First-principles data

| formula | symmetry | system | theory | average displacement of first-nearest-neighbor atoms away from the defect site [Å] | maximum atomic displacement in the host lattice [Å] |
|---|---|---|---|---|---|
| Ta2Mo | #164 | V_Mo (q = 0) center, 36-atom cell | r2SCAN | -0.047 | 0.069 |
| KBO2 | #167 | V_B (q = 0) center, 48-atom cell | HSE06 | -0.291 | 1.275 |
| TaPd9Sb2 | P4/mmm | neutral Ta-on-Pd antisite (site 4 of 4), 24-atom cell | r2SCAN | 0.014 | 0.164 |
| Ti2Co | #140 | V_Co (q = 0) center, 24-atom cell | r2SCAN | 0.002 | 0.029 |
| MgZnO2 | Pmc21 | neutral Mg vacancy, 32-atom cell | r2SCAN | 0.252 | 0.464 |
| InAl3As4 | P3m1 | neutral As vacancy (site 2 of 4), 32-atom cell | r2SCAN | -0.143 | 0.844 |
| In5Al3As8 | #6 | V_As (q = 0) center (site 8 of 8), 32-atom cell | r2SCAN | -0.087 | 0.623 |
| TiMoCo6 | #123 | V_Ti (q = 0) center, 32-atom cell | PBEsol | -0.064 | 0.105 |
| W3MoMn8 | #156 | W_Mn (q = 0) center (site 4 of 4), 36-atom cell | r2SCAN | 0.083 | 0.103 |
| YSc4 | #12 | Sc_Y (q = 0) center, 30-atom cell | r2SCAN | -0.041 | 0.049 |
| Ta2Pd9Ga | #123 | V_Pd (q = 0) center (site 4 of 4), 24-atom cell | r2SCAN | -0.051 | 0.135 |
| Ti3MnPt12 | #123 | V_Pt (q = 0) center (site 3 of 5), 32-atom cell | PBEsol | -0.036 | 0.063 |